DFT results

formula & symmetry & case & theory & remark & result \\
\hline
V2O5 & P2_1/c, no. 14 & - & r2SCAN+rVV10 and r2SCAN & - & conduction-band Fröhlich electron–phonon coupling constant 2.18; e⁻ polaron binding energy 188 meV; electron polaron mass 2.5 m_0; average energy of the polar longitudinal-optic modes 85 meV \\
Sr2Cu4AuAs3 & P-4m2, no. 115 & - & r²SCAN & - & volume 18.8 Å³/atom \\
CuMnVS4 & Imma, no. 74 & - & r²SCAN & - & average net Bader charge per Cu atom 0.63 e; average net Bader charge per Mn atom 1.34 e; average net Bader charge per V atom 1.55 e; average net Bader charge per S atom -0.88 e \\
Hg2Cd3S3Te2 & R3m, no. 160 & - & PET-OMat-S (machine-learned potential) & - & frequency of the lowest Γ-point optical mode (negative values denote imaginary frequencies) 13.15 cm-1 \\
W2Ga & I4/mcm, no. 140 & - & r²SCAN & - & frequency of the lowest Γ-point optical mode (negative values denote imaginary frequencies) 91.10 cm-1 \\
diamond-cubic Ge & Fd-3m, no. 227 & complex formed by a substitutional tin dopant and a substitutional sulfur dopant & HSE06 & - & complex binding energy (positive = bound) for S_Ge^{2+} + Sn_Ge^{0} -> (S_Ge–Sn_Ge)^{2+} 0.31 eV; complex binding energy (positive = bound) for S_Ge^{+} + Sn_Ge^{0} -> (S_Ge–Sn_Ge)^{+} 0.27 eV; complex binding energy (positive = bound) for S_Ge^{0} + Sn_Ge^{0} -> (S_Ge–Sn_Ge)^{0} 0.24 eV \\
SmCuSi & P6_3/mmc, no. 194 & - & r²SCAN & - & interband imaginary permittivity ε″ at 0.5 eV 11; interband imaginary permittivity ε″ at 0.75 eV 25; interband imaginary permittivity ε″ at 1 eV 57; interband imaginary permittivity ε″ at 1.25 eV 34; interband imaginary permittivity ε″ at 1.5 eV 22; interband imaginary permittivity ε″ at 2 eV 9.2 \\
NaAlSb4(001) & Pnma, no. 62 & - & r2SCAN+rVV10 & - & surface energy 0.47 J m⁻² \\
Ti3Mo3Ge2Si(10-10) & P-62m, no. 189 & 6.0 Å slab & LDA & - & workfunction 4.44 eV \\
CaMgVI6 & P312, no. 149 & - & vdW-DF2 & - & formation enthalpy -1.38 eV per atom \\
Hf3NiAl2C & Fd-3m, no. 227 & - & r²SCAN & - & unscreened intraband plasma energy 1.53 eV; ħω of the lowest plasmon 17.51 eV; LSPR quality factor −ε′/ε″ (λ = 633 nm) 0.05; αs (opaque sample) 45 %; VLT (10 nm film) 25 %; interband ε2 averaged over 800–2500 nm 36 \\
Lu5Ga3 & P63/mcm & - & r²SCAN & - & R(450 nm) 50 %; R(550 nm) 52 %; R(633 nm) 54 %; R(650 nm) 54 % \\
LaZn2Sn2 & I4/mmm, no. 139 & - & r²SCAN & - & interband imaginary permittivity ε″ at 0.5 eV 36; interband imaginary permittivity ε″ at 0.75 eV 40; interband imaginary permittivity ε″ at 1 eV 24; interband imaginary permittivity ε″ at 1.25 eV 27; interband imaginary permittivity ε″ at 1.5 eV 37; interband imaginary permittivity ε″ at 2 eV 21 \\
V4GeSiN2 & P-6m2, no. 187 & - & r²SCAN & - & nearest-neighbour bond length d(V–N) 2.01 angstrom; nearest-neighbour bond length d(V–Si) 2.59 angstrom; nearest-neighbour bond length d(V–Ge) 2.65 angstrom \\
HfPtSi2 & Pmn2_1, no. 31 & - & PET-OMat-S (machine-learned potential) & - & Hill shear modulus 49.89 GPa; Young's modulus (Voigt–Reuss–Hill average) 135.4 GPa; Poisson's ratio (Hill) 0.357; isotropic aggregate VP 4.444 km s⁻¹; speed of sound (shear waves, polycrystal) 2.093 km s⁻¹; Debye temperature (elastic) 280.3 K \\
C6H2Br2N2O & P2_12_12_1, no. 19 & at 2 gigapascals & rVV10 & - & frequency of the lowest Γ-point optical mode (negative values denote imaginary frequencies) 22.75 cm-1 \\
CuGaGe & F-43m, no. 216 & - & SG4 & doubtful & density of electronic states g(E) within roughly 0.4 eV on either side of the Fermi level 0.337 states/eV per atom \\
CaRuRhGe2 & I-4m2 & - & r²SCAN & - & magnitude of CQ(Ru) 23.6 MHz; frequency of the uppermost Ru NQR line 7.07 MHz; Vzz(Rh) 4.00 ×10²¹ V/m²; asymmetry parameter of the electric field gradient at Rh 0.00; Vzz(Ge) 6.66 ×10²¹ V/m²; asymmetry parameter of the electric field gradient at Ge 0.66 \\
ordered MgSe0.75S0.25 & R3m, no. 160 & absolute temperature 300 K & r2SCAN+rVV10 & - & lattice thermal conductivity along the a axis within a single 100 nm grain 10 W/(m K); κL ∥ b (within one 100 nm grain) 10 W/(m K); phonon thermal conductivity in the c direction inside one 100 nm grain 5.7 W/(m K) \\
orthorhombic Li3AlF6 & - & aluminum self-interstitial & r2SCAN with HSE06 band edges & further charges may be stable & emission bandwidth at room temperature for hole capture by a center of charge +1 0.99 eV \\
RuCuP & F-43m & - & SCAN & doubtful: it includes the strain energy of another functional's geometry & formation enthalpy -0.27 eV per atom \\
Y(CN2)F & P21/m & S on F's site, in equilibrium with the phases into which the crystal would decompose & r2SCAN with HSE06 band edges & further charges may be stable & E_f(q = +3, EF = E_VBM) 1.44 eV; E_f(q = +1, EF = E_VBM) 1.19 eV; E_f(q = 0, EF = E_VBM) 2.76 eV; E_f(q = -1, EF = E_VBM) 4.51 eV \\
O & P4_12_12, no. 92 & - & rVV10+SOC & - & total magnetic moment per atom 1.00 μB/atom \\
MgMn2F6 & P4_2/mnm, no. 136 & - & HSE06 & - & magnitude of the largest Mn magnetic moment within atomic spheres 4.27 μB \\